| formula | symmetry | case | method | remark | result |
|---|---|---|---|---|---|
| LaY$_7$O$_{12}$ | No. 15 | vacancy on the oxygen sublattice, 8f (0.13, 0.36, 0.03) | DD-RSH-CAM | - | transition level above valence band (-1/-2) 6.46 eV; transition level below conduction band (-1/-2) 0.46 eV |
| CaLaAgTe$_3$ | No. 11 | silver-on-calcium antisite defect | hybrid DFT (HSE06) | further charges may be stable | transition level above valence band (0/-1) 0.03 eV; transition level below conduction band (0/-1) 1.22 eV |